{"compound": "MoW5Si2", "space_group": "P-4m2", "method": "PET-OMat-S (machine-learned potential)", "formation energy per atom [eV per atom]": -0.09}
{"compound": "HfSeS", "space_group": "P21/m", "method": "r2SCAN+rVV10", "V_zz(Hf) [×10²¹ V/m²]": -3.13, "EFG asymmetry (Hf)": 0.15, "abs(C_Q) for Hf [MHz]": 255, "max. NQR freq. (Hf) [MHz]": 54.6, "V_zz(Se) [×10²¹ V/m²]": 0.95, "EFG asymmetry (Se)": 0.56}
{"compound": "NH4LiPO3F", "space_group": "P2_1/c, #14", "method": "r2SCAN+rVV10", "shear modulus μ [GPa]": 19.9, "E-modulus [GPa]": 52.3, "transverse contraction ratio": 0.31, "volumetric mass density [g/cc]": 2.15, "hydrostatic bulk modulus [GPa]": 45.7, "universal anisotropy": 0.37}
{"compound": "SbOSe", "space_group": "C2, #5", "method": "r2SCAN+rVV10", "hull distance [meV/atom]": 116, "cohesion energy [eV per atom]": 3.57, "volumetric mass density [g/cc]": 5.66, "E_form (SOC) [eV per atom]": -0.781}
{"compound": "Cu3In2", "space_group": "P-3m1, #164", "method": "DFT (r2SCAN)", "computed energy band gap [eV]": 0.00}
{"compound": "Mo3S3Se2Te", "space_group": "P3m1, #156", "system": "[1-100] axis strained by +1.6%, remaining dimensions unchanged", "method": "rVV10", "lowest zone-centre optic mode frequency (negative when imaginary) [cm⁻¹]": 19.43}
{"compound": "Dy2Be2GeO7", "space_group": "P-421m", "system": "at 600 K", "method": "DFT (r2SCAN)", "ω at 50% κ_ph accumulation (100 nm grains) [cm⁻¹]": 62, "ω at 90% κ_ph accumulation (100 nm grains) [cm⁻¹]": 389}
{"compound": "MnCoPtAl", "space_group": "F-43m, #216", "system": "biaxially strained by -0.5% in the (110) plane", "method": "SevenNet-l3i5 (machine-learned potential)", "E_strained − E_unstrained [meV/atom]": 0.440, "⟨σ_∥⟩ (tension positive) [GPa]": -1.058}
{"compound": "ScInGa2", "space_group": "P4/mmm", "system": "(100) surface, ending in ScGa over InGa and, on the other side, ending in InGa over ScGa", "method": "DFT (r2SCAN)", "surface energy averaged over both terminations [J/m²]": 0.90, "mean direction-averaged surface stress (tensile positive) [N/m]": 2.2}
{"compound": "Sc3MgCu4", "space_group": "Im-3m", "method": "DFT (r2SCAN)", "formation energy per atom [eV per atom]": -0.20}
{"compound": "Ag2ZnSiO4", "space_group": "I-4, #82", "system": "neutral missing Si atom, at the Si-rich extreme", "method": "DFT (r2SCAN)", "unrelaxed formation energy E_f [eV]": 14.79}
{"compound": "ordered Mg0.5Cd0.5SiAs2", "space_group": "I-4, #82", "system": "substitutional O on the As site, optimal growth conditions for forming the defect", "method": "r2SCAN with HSE06 band edges", "E_f(q = +1, E_F = E_VBM) [eV]": 2.04, "E_f(q = 0, E_F = E_VBM) [eV]": 2.64, "E_f(q = -1, E_F = E_VBM) [eV]": 3.58, "E_f(q = -2, E_F = E_VBM) [eV]": 5.72, "E_f(q = -3, E_F = E_VBM) [eV]": 7.98}
{"compound": "ReAlGe", "space_group": "P4/nmm, #129", "method": "DFT (r2SCAN)", "formation energy per atom [eV per atom]": -0.21}
{"compound": "Ca6RhAu2", "space_group": "P-62m, #189", "method": "DFT (r2SCAN)", "reflectivity for light of wavelength 450 nm [%]": 55, "reflectivity for light of wavelength 550 nm [%]": 61, "reflectivity for light of wavelength 633 nm [%]": 62, "reflectivity for light of wavelength 650 nm [%]": 62}
{"compound": "yttrium aluminium monoclinic (Y4Al2O9)", "system": "Y self-interstitial", "method": "r2SCAN with HSE06 band edges", "trap level E_t − E_v (+3/+2) [eV]": 4.92, "trap depth E_c − E_t (+3/+2) [eV]": 1.20, "trap level E_t − E_v (+2/+1) [eV]": 5.17, "trap depth E_c − E_t (+2/+1) [eV]": 0.96, "trap level E_t − E_v (+1/0) [eV]": 5.33, "donor ionization energy (+1/0) [eV]": 0.79}
{"compound": "Ba2YInS5", "space_group": "Cmc2_1, #36", "method": "r2SCAN+rVV10", "hull distance [meV/atom]": 5, "cohesion energy [eV per atom]": 5.03, "volumetric mass density [g/cc]": 4.45}
{"compound": "ZrTe2", "space_group": "Fd-3m", "method": "DFT (PBEsol)", "lowest zone-centre optic mode frequency (negative when imaginary) [cm⁻¹]": 59.08}
{"compound": "YSc4Cu5", "space_group": "P4/mmm, #123", "method": "DFT (r2SCAN)", "ρλ figure of merit along the worst transport axis [×10⁻¹⁶ Ω m²]": 21.8}
{"compound": "EuH2", "space_group": "Pnma, #62", "system": "at 300 kelvin", "method": "DFT (r2SCAN)", "κ_ph [W m-1 K-1]": 8.2, "lattice thermal conductivity without isotope scattering [W m-1 K-1]": 8.4, "phonon thermal conductivity for a grain size of 100 nm [W m-1 K-1]": 5.5, "thermal diffusivity α (lattice only) [mm²/s]": 4.9, "isochoric volumetric heat capacity [MJ/(m³ K)]": 1.69, "heat-capacity-weighted anharmonic linewidth (% of frequency)": 3.8}
{"compound": "GeF2", "space_group": "P2_12_12_1, #19", "system": "conduction electrons", "method": "r2SCAN + SOC", "Seebeck coefficient (1e+18 cm⁻³ doping, 300 K) [μV K⁻¹]": -546, "Seebeck coefficient (1e+19 cm⁻³ doping, 300 K) [μV K⁻¹]": -351, "Seebeck coefficient (1e+20 cm⁻³ doping, 300 K) [μV K⁻¹]": -174, "Seebeck coefficient (1e+21 cm⁻³ doping, 300 K) [μV K⁻¹]": -68}
{"compound": "Ir2Ga", "space_group": "C2/m, #12", "method": "DFT (r2SCAN)", "elastic constant C46 [GPa]": 10.5}
{"compound": "CaMn2Sn2", "space_group": "I4/mmm, #139", "method": "DFT (r2SCAN)", "average volume per atom [Å³/atom]": 23.7}
{"compound": "YAu8Zn4", "space_group": "I4/mmm", "method": "DFT (r2SCAN)", "reflectivity for light of wavelength 450 nm [%]": 65, "reflectivity for light of wavelength 550 nm [%]": 73, "reflectivity for light of wavelength 633 nm [%]": 79, "reflectivity for light of wavelength 650 nm [%]": 79}
{"compound": "Ag6Ge2O7", "space_group": "P2_1, #4", "method": "DFT (r2SCAN)", "Bader volume averaged over Ag sites [Å3]": 18.6, "Bader volume averaged over Ge sites [Å3]": 7.7, "Bader volume averaged over O sites [Å3]": 13.0}
{"compound": "Sc8C3NSe3", "space_group": "R-3m, #166", "method": "DFT (r2SCAN)", "nearest-neighbour Sc–C distance [angstrom]": 2.32, "nearest-neighbour Sc–N distance [angstrom]": 2.33, "nearest-neighbour Sc–Se distance [angstrom]": 2.71}
{"compound": "TiFe22B6", "space_group": "Fm-3m", "method": "DFT (r2SCAN)", "computed energy band gap [eV]": 0.00}
{"compound": "Ni3Mo4O15", "space_group": "P-1, #2", "method": "r2SCAN+U+rVV10", "largest atom-resolved magnetic moment [μ_B]": 1.68, "spontaneous magnetization [T]": 0.00, "energy by which FM order is favored over the best competing order [meV per magnetic atom]": -7}
{"compound": "Na3SbS3", "space_group": "P2_13, #198", "method": "r2SCAN shifted to the HSE06 gap", "E_onset (direct absorption, α = 10/μm) [eV]": 3.35, "α_dir(589 nm) [per μm]": 0.00, "ideal solar cell efficiency for a 0.5 μm thick absorber with direct absorption only [%]": 2.0}
{"compound": "Zn2In2Se5", "space_group": "R3m, #160", "method": "r2SCAN+rVV10", "nearest-neighbour Zn–Se distance [angstrom]": 2.35, "nearest-neighbour In–Se distance [angstrom]": 2.60}
{"compound": "RbCO2F", "space_group": "Pnma", "method": "diffusion Monte Carlo on cohesion (with LDA's fixed nodes, against r2SCAN)", "DMC correction to the cohesive energy [eV per atom]": -0.03}
{"compound": "Pu2Si2O7", "space_group": "C2/m", "method": "DFT (r2SCAN)", "computed energy band gap [eV]": 0.99}
{"compound": "GeIrS3", "space_group": "P21/m", "method": "r2SCAN+rVV10", "elastic constant C46 [GPa]": 3.1}